Simulation summary

a-Ge–Si–Sb–Te–S (29 at.% Ge, 16 at.% Si, 8 at.% Sb, 18.3 at.% Te and 28.7 at.% S) | r²SCAN+D3 (remark: a learned potential made the glass) | formation energy -0.146 eV/atom
V4Mo3Cr2 (C2/m) | r²SCAN | energy of formation -0.02 eV/atom
CdGaON (Pca21), Ga on Cd's site, in equilibrium with the phases into which the crystal would decompose | r²SCAN with HSE06 band edges | formation energy with Fermi level at valence band top (charge +1) -1.71 eV | formation energy with Fermi level at valence band top (charge 0) -0.07 eV
tetragonal perovskite BaTiO3, (210) surface plane, outermost layer a half-occupied layer of BaO, subsurface TiO2, from the bulk band edges | HSE06 | surface ionization energy 5.89 eV